DFT results

Crystal; Space group; System; Theory; Result
monoclinic TiMoS₃; P2₁/m; -; r2SCAN meta-GGA; "shear modulus 63 GPa; Young's modulus 156 GPa"
tetragonal Zr₆Pb₂O(101) surface; P4/mnc; outermost layer Zr, subsurface ZrPb; r2SCAN meta-GGA; work function 4.02 eV